Simulation summary

monoclinic Y2O3 in C2/m
functional: r²SCAN+rVV10
calculated density: 5.50 g/cc
energy above the lowest-energy combination of other phases: 22 meV/atom
atomisation energy per atom: 7.35 eV atom⁻¹
experiment: density 5.41 g/cm³ (monoclinic, theoretical (X-ray) density); Y2O3 (Ia-3): cohesive energy 7.257 eV per atom (heats of formation)

tetragonal LiCrTcO4 in P4_122
functional: r²SCAN+U
calculated density: 4.94 g/cc

rhombohedral Ba2IrCl in R-3m
functional: r²SCAN+rVV10
calculated density: 6.45 g/cc
energy above the lowest-energy combination of other phases: 103 meV/atom
atomisation energy per atom: 4.53 eV atom⁻¹

CsKSi2H6 in R-3m
functional: r2SCAN
calculated density: 1.86 g/cc
atomisation energy per atom: 2.66 eV atom⁻¹

CuPSe3 in R-3
functional: r2SCAN
calculated density: 4.80 g/cc
energy above the lowest-energy combination of other phases: 17 meV/atom
atomisation energy per atom: 3.10 eV atom⁻¹
total DOS at the Fermi energy: 0.45 per eV per atom

ZrNb5Sn2 in P-4m2
functional: PBE
calculated density: 8.51 g/cc
energy above the lowest-energy combination of other phases: 62 meV/atom
atomisation energy per atom: 6.11 eV atom⁻¹
total DOS at the Fermi energy: 1.58 per eV per atom

trigonal InGeTe in P-3m1
functional: r²SCAN+rVV10
calculated density: 5.62 g/cc
energy above the lowest-energy combination of other phases: 37 meV/atom
atomisation energy per atom: 3.33 eV atom⁻¹
total DOS at the Fermi energy: 0.01 per eV per atom

orthorhombic BaCrUO7 in Cmcm
functional: r²SCAN+rVV10
calculated density: 6.78 g/cc
energy above the lowest-energy combination of other phases: 195 meV/atom
atomisation energy per atom: 5.87 eV atom⁻¹

orthorhombic YBCl in Cmcm
functional: r²SCAN+rVV10
calculated density: 3.80 g/cc
energy above the lowest-energy combination of other phases: 244 meV/atom
atomisation energy per atom: 5.32 eV atom⁻¹
total DOS at the Fermi energy: 0.34 per eV per atom

triclinic Bi2OClF3 in P-1
functional: r²SCAN+rVV10
calculated density: 7.69 g/cc
atomisation energy per atom: 3.82 eV atom⁻¹

tetragonal PbH2 in P4_2/mnm
functional: PBEsol
calculated density: 7.527 g/cc
average nearest-neighbor distance ⟨dNN⟩: 2.209 Å
lattice constant a: 4.945 Å
c: 3.774 Å
⟨d⟩ from the Pb site to its 6 NNs: 2.259 Å

cubic ThTaN3 in Pm-3m
functional: r²SCAN+rVV10
calculated density: 11.49 g/cc
energy above the lowest-energy combination of other phases: 227 meV/atom
atomisation energy per atom: 7.37 eV atom⁻¹

Cu2Hg(CN)4 in P1
functional: r²SCAN+rVV10
calculated density: 3.91 g/cc
atomisation energy per atom: 4.89 eV atom⁻¹

K2ReF6 in Fm-3m
functional: PBE
calculated density: 3.92 g/cc
energy above the lowest-energy combination of other phases: 22 meV/atom
atomisation energy per atom: 4.31 eV atom⁻¹

rhombohedral GdGaF6 in R-3
functional: r2SCAN
calculated density: 4.67 g/cc
energy above the lowest-energy combination of other phases: 56 meV/atom
atomisation energy per atom: 5.12 eV atom⁻¹

tetragonal Pt5InSi in P4/mmm
functional: r2SCAN
calculated density: 16.69 g/cc
energy above the lowest-energy combination of other phases: -5 meV/atom
atomisation energy per atom: 5.67 eV atom⁻¹
total DOS at the Fermi energy: 0.42 per eV per atom

triclinic Fe2B2O5 in P-1
functional: r2SCAN
calculated density: 3.94 g/cc
atomisation energy per atom: 5.98 eV atom⁻¹

tetragonal LaNiBN in P4/nmm
functional: r2SCAN
calculated density: 7.12 g/cc
energy above the lowest-energy combination of other phases: 4 meV/atom
atomisation energy per atom: 5.93 eV atom⁻¹
total DOS at the Fermi energy: 0.44 per eV per atom

trigonal K3Pb2Sn4H3 in P31m
functional: r²SCAN+rVV10
calculated density: 4.94 g/cc
atomisation energy per atom: 2.68 eV atom⁻¹

orthorhombic LiFeRuO4 in Imma
functional: r²SCAN+U
calculated density: 5.20 g/cc

trigonal PtB in P-3m1
functional: r2SCAN
calculated density: 14.29 g/cc
energy above the lowest-energy combination of other phases: 480 meV/atom
atomisation energy per atom: 5.67 eV atom⁻¹
total DOS at the Fermi energy: 0.39 per eV per atom
experiment: PtB (P63/mmc): density 17.253 g/cm³ (X-ray)

tetragonal MgHf2Ge2 in P4/mbm, non-spin-polarized
functional: r2SCAN
calculated density: 9.39 g/cc
atomisation energy per atom: 4.96 eV atom⁻¹
total DOS at the Fermi energy: 0.334 per eV per atom

hexagonal Ti3As2Se in P6_3/mmc
functional: r2SCAN
calculated density: 5.81 g/cc
energy above the lowest-energy combination of other phases: 39 meV/atom
atomisation energy per atom: 4.82 eV atom⁻¹
total DOS at the Fermi energy: 0.69 per eV per atom

tetragonal AcOCl in P4/nmm
functional: r²SCAN+rVV10
calculated density: 7.26 g/cc
energy above the lowest-energy combination of other phases: -244 meV/atom
atomisation energy per atom: 6.26 eV atom⁻¹
experiment: density 7.23 g/cm³ (298 K)